Fe2As2TeSe [P-1] | HSE06 | cell volume 199.4 Å³ | number of formula units Z 2
SrLiZnAs2 [I-4m2] | PET-MAD-S 1.6 (machine-learned potential) | cell volume V 207.2 Å³ | number of formula units Z 2
Al2GaZr2 [Fdd2] | r2SCAN | conventional cell volume (Z = 8) 735.6 Å³
As2Se2S [C2/m] | r²SCAN+rVV10 | cell volume (Z = 4) 475.0 Å³
CuPt-ordered InP0.5As0.5 | PET-OMAD-S (machine-learned potential) | volume of the conventional unit cell (hexagonal axes, 12 atoms) 321.5 Å³
PtAuAg2 [P4mm] | MACE-MPA-0 (machine-learned potential) | unit cell volume (Z = 1) 69.02 Å³ | volume per atom 17.25 Å³
Co6Fe3Mn2Ge [Immm] | r2SCAN | unit cell volume (Z = 2) 276.9 Å³
MoTiSe2 [P-3m1] | PBE | unit cell volume 68.02 Å³ | number of formula units Z 1
HgZnSeTe [C2] | r2SCAN | unit cell volume (32 atoms) 919.9 Å³
CuMg7O8 [R-3m] | MACE-MPA-0 (machine-learned potential) | unit cell volume (hexagonal axes) 464.1 Å³ | number of atoms in the cell 48
Ga5InAu2Sr2 [C2] | BLYP | volume of the unit cell 494.9 Å³ | number of formula units Z 2
Bi3AsSe3 [P2_1/m] | r2SCAN | cell volume 432.5 Å³ | number of formula units Z 2 | volume per atom 30.89 Å³
IrSrBa2 [Cmcm] | r²SCAN+rVV10 | cell volume V (Z = 4) 627.0 Å³ | volume per atom 39.19 Å³
PbZrCa2O6 [P4/mmm] | SevenNet-l3i5 (machine-learned potential) | unit-cell volume 148.3 Å³ | number of atoms in the cell 10
CsCl-type thallium(I) bromide | MS2 | cell volume 61.83 Å³ | number of atoms in the cell 2
LaBiOSe2 [P4/nmm] | PBEsol | volume of the conventional unit cell 244.7 Å³ | number of atoms in the cell 10